Calculated properties

formula & symmetry & case & method & remark & result & expt. \\
\hline
Pd2MnSn & P4/mmm & - & r2SCAN & - & energy above hull 49 meV/atom; cohesive energy 4.15 eV/atom; states at Fermi level 0.39 per eV per atom; unenhanced Sommerfeld coefficient 3.68 mJ/(mol K²); density 9.72 g/cm³; formation energy with spin-orbit coupling -0.474 eV/atom & - \\
MgGa4O7 & C2/c & - & r2SCAN & - & vibrational entropy (50 K) 13 J/(mol K); vibrational entropy (100 K) 53 J/(mol K); vibrational entropy (200 K) 142 J/(mol K); vibrational entropy (298 K) 220 J/(mol K); vibrational entropy (600 K) 394 J/(mol K); vibrational entropy (1000 K) 538 J/(mol K) & - \\
YRhAs & P21/m & - & r2SCAN & - & energy above hull 47 meV/atom; cohesive energy 5.37 eV/atom; states at Fermi level 0.59 per eV per atom; unenhanced Sommerfeld coefficient 4.14 mJ/(mol K²); density 8.01 g/cm³ & - \\
Y$_{4}$Pd$_{3}$Pt & Pm & - & r2SCAN & - & energy above hull 0.0 meV/atom; cohesive energy 5.34 eV/atom; states at Fermi level 0.63 per eV per atom; unenhanced Sommerfeld coefficient 11.92 mJ/(mol K²); density 8.14 g/cm³; formation energy with spin-orbit coupling -1.028 eV/atom & - \\
Sc3Ni8Pt & R3m & - & r2SCAN & - & energy above hull 3 meV/atom; cohesive energy 5.07 eV/atom; states at Fermi level 0.69 per eV per atom; unenhanced Sommerfeld coefficient 19.6 mJ/(mol K²); density 8.50 g/cm³; formation energy with spin-orbit coupling -0.488 eV/atom & - \\
Au4GaSn & C2/m & - & r2SCAN & - & energy above hull 61 meV/atom; cohesive energy 3.36 eV/atom; states at Fermi level 0.29 per eV per atom; unenhanced Sommerfeld coefficient 4.14 mJ/(mol K²); density 14.27 g/cm³; formation energy with spin-orbit coupling -0.058 eV/atom & - \\
FeB-type MnB & Pnma & -1% biaxial strain parallel to (100) & PBEsol+DMFT & - & electronic heat capacity coefficient γ 16.940 mJ/(mol K²) & unstrained MnB (Pnma): Sommerfeld coefficient 5.48 mJ/(mol K²) \\
NiCrSe4 & P2/m & - & r2SCAN+rVV10 & - & energy above hull 42 meV/atom; cohesive energy 3.72 eV/atom; states at Fermi level 0.39 per eV per atom; unenhanced Sommerfeld coefficient 5.52 mJ/(mol K²); density 6.11 g/cm³ & - \\
BaPd$_{2}$SnAs & I4/mmm & - & r2SCAN & - & energy above hull 25 meV/atom; cohesive energy 4.09 eV/atom; states at Fermi level 0.36 per eV per atom; unenhanced Sommerfeld coefficient 4.25 mJ/(mol K²); density 8.00 g/cm³; formation energy with spin-orbit coupling -0.814 eV/atom & - \\
a-Ge$_{5}$Te$_{79}$Se$_{16}$ & - & - & r2SCAN+rVV10 & a learned potential made the glass & vibrational entropy at 300 K 6.07 k_B per atom; zero-point energy 17.8 meV/atom & - \\
Nb6VNi & I4/mmm & - & r2SCAN & - & energy above hull 100 meV/atom; cohesive energy 5.97 eV/atom; states at Fermi level 0.89 per eV per atom; unenhanced Sommerfeld coefficient 16.80 mJ/(mol K²); density 8.34 g/cm³ & - \\
Co2Sb3Te & Pm & - & r2SCAN & - & energy above hull 18 meV/atom; cohesive energy 3.36 eV/atom; states at Fermi level 0.24 per eV per atom; unenhanced Sommerfeld coefficient 3.36 mJ/(mol K²); density 8.23 g/cm³; formation energy with spin-orbit coupling -0.131 eV/atom & - \\
CrRh$_{2}$Pt & I$\bar{4}$m2 & - & r2SCAN & - & energy above hull 44 meV/atom; cohesive energy 5.21 eV/atom; states at Fermi level 1.25 per eV per atom; unenhanced Sommerfeld coefficient 11.76 mJ/(mol K²); density 13.43 g/cm³; formation energy with spin-orbit coupling -0.196 eV/atom & - \\
HfZr$_{3}$As$_{2}$P$_{2}$ & P3m1 & - & r2SCAN & - & energy above hull 0.0 meV/atom; cohesive energy 5.96 eV/atom; states at Fermi level 0.26 per eV per atom; unenhanced Sommerfeld coefficient 4.96 mJ/(mol K²); density 7.15 g/cm³; formation energy with spin-orbit coupling -1.464 eV/atom & - \\
Ti6O & P-31m & -1% biaxial strain in the (11-20) plane & PBEsol+DMFT & - & electronic heat capacity coefficient γ 13.594 mJ/(mol K²) & - \\
Zr(HPO3)2 & P-3 & - & r2SCAN+rVV10 & - & isochoric heat capacity (50 K) 32 J/(mol K); isochoric heat capacity (100 K) 70 J/(mol K); isochoric heat capacity (200 K) 124 J/(mol K); isochoric heat capacity (298 K) 158 J/(mol K); isochoric heat capacity (600 K) 217 J/(mol K); isochoric heat capacity (1000 K) 246 J/(mol K) & - \\